DFT results

formula & space group & case & functional & remark & result \\
\hline
rhombohedral Sr2Ca2Zn3 intermetallic & R-3m, rhombohedral & - & DFT-r2SCAN & - & electrons per atom (filled shells, Zn 3d) 10; band centre from the Fermi level (filled shells, Zn 3d) -7.21 eV \\
monoclinic Rb2Cu4Cm4S9 & C2/m, monoclinic & - & DFT-r2SCAN & - & energy above hull 9 meV/atom; cohesive energy 4.66 eV/atom; density 6.58 g/cm³; net moment 0.00 μB per formula unit; formation energy with spin-orbit coupling -1.552 eV/atom \\
monoclinic bismuth gallium aluminum selenide BiGaAl2Se6 & C2/c, monoclinic & - & r2SCAN+rVV10 and r2SCAN & - & electron Frohlich coupling 1.52; electron polaron binding 32 meV; electron polaron mass 0.70 m_e; hole Frohlich coupling 2.76; hole polaron binding 59 meV; hole polaron mass 3.2 m_e \\
MnPd3Pt12 & P4/mmm & - & DFT-r2SCAN & - & calculated band gap 0.00 eV \\
C10H22Cl2N2O4 & P-1 & - & DFT-HSE06 & - & calculated band gap 6.63 eV \\
HfTaWMo & Pm & - & DFT-PBEsol & - & volume 17.1 Å³ per atom \\
orthorhombic Ti2Ir intermetallic & Cmcm, orthorhombic & - & DFT-r2SCAN & - & unscreened plasma energy of free electrons 3.51 eV; least unscreened plasma energy over polarisations 2.59 eV; lowest plasmon 13.85 eV; sunlight absorbed by an opaque piece 41 %; daylight through a 10 nm film 17 %; width of hyperbolic range 0.00 eV \\
monoclinic copper niobium oxide Cu2Nb8O21 & C2/m, monoclinic & electrons in the conduction band & HSE06 + spin-orbit coupling & - & Seebeck coefficient at 900 K (doping 1e+18 per cm³) -749 μV/K; Seebeck coefficient at 900 K (doping 1e+19 per cm³) -550 μV/K; Seebeck coefficient at 900 K (doping 1e+20 per cm³) -352 μV/K; Seebeck coefficient at 900 K (doping 1e+21 per cm³) -154 μV/K \\
tetragonal ZrMnCo2Ir2Al2 & P-4m2, tetragonal & - & DFT-r2SCAN & - & interband ε2 (0.5 eV) 18; interband ε2 (0.75 eV) 17; interband ε2 (1 eV) 18; interband ε2 (1.25 eV) 20; interband ε2 (1.5 eV) 19; interband ε2 (2 eV) 21 \\
monoclinic nickel vanadium selenide NiV2Se6 & C2/m, monoclinic & As-on-Se substitution (As_Se) (site 2 of 3), on 1 of 18 sublattice sites & BEEF-vdW & doubtful: it includes the strain energy of another functional's geometry & substitution energy 1.00 eV \\
monoclinic BaFe2GeN2 & P2_1/m, monoclinic & - & DFT-r2SCAN & - & states at the Fermi level per eV per atom of its element (Ba 5d) 0.10; states at the Fermi level per eV per atom of its element (Fe 3d) 0.39; states at the Fermi level per eV per atom of its element (Ge 4s) 0.028; states at the Fermi level per eV per atom of its element (Ge 4p) 0.23; states at the Fermi level per eV per atom of its element (N 2p) 0.13 \\
trigonal NbSeS & P-3m1, trigonal & - & r2SCAN+rVV10 & - & states at the Fermi level per eV per atom of its element (Nb 4d) 0.87; states at the Fermi level per eV per atom of its element (Se 4p) 0.088; states at the Fermi level per eV per atom of its element (S 3p) 0.14 \\
film of Ba2CaWO6(112) on ZnTe(110) & - & - & r2SCAN+rVV10 & - & work of separation 0.77 J/m²; shortest distance across 1.90 Å; interface dipole -0.95 eV \\
orthorhombic Sc6Ru5Pt intermetallic & Cmmm, orthorhombic & - & DFT-r2SCAN & - & plasma frequency 6.15 eV; rms Fermi velocity 6.75 ×10⁵ m/s; resistivity times mean free path 9.23 ×10⁻¹⁶ Ω m²; lowest plasma frequency 5.99 eV; highest plasma frequency 6.36 eV; resistivity times mean free path along best axis 8.67 ×10⁻¹⁶ Ω m² \\
rhombohedral cerium uranium nitride Ce3UN6 & R-3, rhombohedral & - & DFT-r2SCAN & - & formation energy -1.61 eV per atom \\
CdGa2SiO6 & P-6m2 & - & r2SCAN+D3(BJ) & - & formation energy -1.69 eV per atom \\
WO3 & Pm-3m & - & HSE06 + spin-orbit coupling & - & undoped conductivity over relaxation time (900 K) 0.0027 ×10¹⁸ per Ω m s \\
orthorhombic Mg2MnRh3 intermetallic & Cmmm, orthorhombic & - & DFT-r2SCAN & - & elastic constant (C11) 257 GPa; elastic constant (C12) 69.1 GPa; elastic constant (C13) 101 GPa; elastic constant (C22) 253 GPa; elastic constant (C23) 101 GPa; elastic constant (C33) 218 GPa \\
rhombohedral LiPaNSe & R-3m, rhombohedral & - & DFT-r2SCAN & - & nearest neighbours (Pa–N) 2.23 Å; nearest neighbours (Li–Se) 2.46 Å \\
orthorhombic BaCaZnBi2 intermetallic & Cmc2_1, orthorhombic & - & r2SCAN+rVV10 & - & hole mass (along c) 0.13 m_e; hole mass (along a) 0.64 m_e; hole mass (along b) 0.73 m_e \\
hexagonal thallium molybdenum selenide TlMo3Se3 & P6_3/m, hexagonal & - & DFT-r2SCAN & - & field gradient Vzz (Se) -7.88 ×10²¹ V/m²; field gradient's asymmetry (Se) 0.73 \\
monoclinic lanthanum zinc sulfide La2ZnS4 & P2_1/m, monoclinic & - & r2SCAN+rVV10 & - & density 4.78 g/cm³; cohesive energy 5.26 eV/atom \\
tetragonal Mg4PtAg3 intermetallic & P4/mmm, tetragonal & - & DFT-r2SCAN & - & width of hyperbolic range 0.00 eV; mean interband ε2 from 800 to 2500 nm 24 \\
GdCrOSe2 & C2/m & - & DFT-r2SCAN & - & bulk modulus 100 GPa \\